Computed values

formula & space group & functional & result \\
\hline
chalcopyrite Ga2PAs & I-42d & PBEsol & cell volume 341.0 Å³; number of atoms in the cell 16 \\
Zr$_{2}$InC MAX phase & - & PET-MAD-S 1.6 (machine-learned potential) & cell volume (Z = 2) 147.9 Å³ \\
Ba$_{2}$Ag$_{2}$ThSe$_{5}$ & C2/m & r²SCAN+rVV10 & cell volume 570.2 Å³; number of formula units Z 2; volume per atom 28.51 Å³ \\
Ti$_{7}$C$_{2}$N$_{5}$ & C2/m & RPBE & cell volume 279.1 Å³; number of formula units Z 2; volume per atom 9.968 Å³ \\